Within HSE06+D3, triclinic C<sub>8</sub>H<sub>10</sub>N<sub>14</sub>O<sub>4</sub> (space group P-1, triclinic) is found to have a longest distance from H to its first shell of neighbours of 1.084 Å.
Within r2SCAN+D3(BJ), orthorhombic C<sub>4</sub>H<sub>6</sub>I<sub>2</sub>N<sub>2</sub>Zn (space group Cmcm, orthorhombic) (at p = 1 GPa) is found to have a longest distance from H to its first shell of neighbours of 1.090 Å and a change in volume of -8.330 %.